Calculated properties

carborundum in P6̄m2, hexagonal
functional: SevenNet-l3i5 (machine-learned potential)
unit cell volume: 16.55 Å³
number of formula units Z: 1